- Ir2PdZn9 (space group P4/mmm): r2SCAN bulk modulus 153 GPa
- HfZr2Al (space group P4/mmm): r2SCAN bulk modulus 104 GPa
- Li3Zr4F19 (space group P-1): r2SCAN bulk modulus 38 GPa
- Cd3SiAs2S2 (space group P-4m2): r2SCAN bulk modulus 63 GPa
- Ti6Al2P (space group P-62m): r2SCAN bulk modulus 133 GPa
- Ho3Cu3Sb4 (space group I-43d): r2SCAN bulk modulus 85 GPa
- Zn2TiSe4 (space group I-42m): SevenNet-0 (machine-learned potential) bulk modulus 25 GPa
- Ni6Sn2B (space group Fm-3m): r2SCAN bulk modulus 184 GPa
- Ca3Al2Hf2SiO12 (space group I4122): r2SCAN bulk modulus 140 GPa
- Zn2HfSe4 (space group I-42m): PBEsol bulk modulus 34 GPa
- α-LiAlO2 (space group R-3m): r2SCAN bulk modulus 156 GPa
- SrYAgS3 (space group P21/m): r2SCAN bulk modulus 55 GPa
- FeTaTe2 (space group P21/c): r²SCAN+rVV10 bulk modulus 39 GPa
- Ni3Sn (space group Pm-3m), constrained to the Ni3Fe lattice: r2SCAN bulk modulus 362 GPa
- Ni2ZnGe2 (space group P-3m1): r2SCAN bulk modulus 138 GPa
- MgHfFe4 (space group F-43m): PBEsol bulk modulus 167 GPa